HfAgKCl₆ (No. 163) by r2SCAN+rVV10 -> valence-band hole effective mass within the ab plane 13 m0
Cu2ZnSiS4 (Pmn21) by r²SCAN -> mh* along a 0.56 m0, m*h,∥c 2.0 m0, hole mass along the b-axis 3.0 m0
TaTl₂RbSe₄ (No. 121) by r2SCAN+rVV10 -> valence-band hole effective mass within the ab plane 0.53 m0, m*h,∥c 1.4 m0
ErCrTeO6 (P-31c) by r2SCAN+U -> valence-band hole effective mass within the ab plane 4.0 m0, m*h,∥c 5.4 m0
BaSi₆N₈ (No. 44) by r²SCAN -> mh* along a 1.1 m0, hole mass along the b-axis 1.7 m0, m*h,∥c 5.7 m0
C₁₁H₉FN₂O₂ (No. 2) by r2SCAN+rVV10 -> hole effective mass mh* at 4° from [100] 2.6 m0, effective mass of holes at 11° to the b-axis 8.2 m0, hole effective mass at 9° from the normal to the ab plane 12 m0
TiGa₂InBr₆ (No. 2) by r2SCAN+U+rVV10 -> hole effective mass along a direction 24° from [111] 0.27 m0, mh* (12° from c) 0.46 m0, hole effective mass along a direction 5° from [11̄0] 7.9 m0
CuFrF₄ (No. 127) by r²SCAN -> valence-band hole effective mass within the ab plane 2.2 m0, m*h,∥c 5.2 m0
CrNaBr₄ (No. 12) by r2SCAN+U+rVV10 -> hole mass along the b-axis 0.75 m0, hole effective mass along a direction 24° from [101] 2.8 m0
VTl₂KSe₄ (No. 121) by r2SCAN+rVV10 -> valence-band hole effective mass within the ab plane 0.62 m0, m*h,∥c 0.96 m0
PaPu2O8 (P1) by r²SCAN -> mh* along a 5.9 m0, mh* (2° from c) 48 m0
GaInLi₂Se₄ (No. 82) by r2SCAN+rVV10 -> valence-band hole effective mass within the ab plane 0.99 m0, m*h,∥c 0.80 m0
KEuSe₂O₆ (No. 15) by r²SCAN -> hole effective mass mh* at 17° from [100] 2.7 m0, hole effective mass at 17° from the normal to the ab plane 10 m0, hole mass along the b-axis 19 m0
BiLi₂IO₆ (No. 148) by r²SCAN -> valence-band hole effective mass within the ab plane 2.2 m0, m*h,∥c 1.0 m0
CrLi₅Cl₈ (No. 65) by r2SCAN+U -> mh* along a 4.0 m0, m*h,∥c 5.2 m0, hole mass along the b-axis 8.6 m0
BiF₃ (bismuth(III) fluoride) (No. 63) by r²SCAN -> m*h,∥c 2.1 m0, mh* along a 4.4 m0, hole mass along the b-axis 5.7 m0
PbV₂O₁₀P₂ (No. 14) by r2SCAN+U -> hole effective mass mh* at 3° from [100] 7.9 m0
Pr₃Rb₃P₄S₁₆ (No. 2) by r2SCAN+rVV10 -> hole effective mass along a direction 30° from [11̄1̄] 1.6 m0, hole effective mass along a direction 9° from [111] 5.2 m0, hole effective mass along a direction 22° from [011̄] 9.9 m0
LiTaO₃ (lithium metatantalate) (No. 2) by r²SCAN -> effective mass of holes at 12° to the b-axis 0.99 m0, hole effective mass mh* at 23° from [100] 2.3 m0, hole effective mass perpendicular to the ab plane 12 m0
Y2CuPdO6 (P21/c) by r²SCAN -> mh* along a 0.56 m0, hole mass along the b-axis 0.97 m0
ScIrCl6 (C2) by r2SCAN+rVV10 -> mh* (15° from c) 2.2 m0, m* of holes at 15° from the normal to (100) 3.1 m0, hole mass along the b-axis 4.5 m0
ZrCu₂S₃ (No. 12) by r²SCAN -> hole mass along the b-axis 0.71 m0, hole effective mass along a direction 18° from [101] 2.1 m0, mh* (32° from c) 12 m0
PbB₁₂H₁₂ (No. 159) by r²SCAN -> valence-band hole effective mass within the ab plane 6.8 m0, m*h,∥c 2.2 m0
PtP₂ (platinum diphosphide) (No. 58) by r²SCAN -> mh* along a 0.14 m0, m*h,∥c 0.19 m0, hole mass along the b-axis 0.66 m0